First-principles data

HSE06 run on Au₄Zr (#87), in the unit cell of TiAu₄ finished: average DOS within approximately ±0.2 eV of the Fermi level = 0.194 states/eV per atom
r²SCAN+rVV10 run on Nb₂SiS₁₀ (#18) finished: energy above hull (E_hull) = 27 meV atom⁻¹, atomisation energy per atom = 4.52 eV per atom, calculated density = 2.77 g/cm^3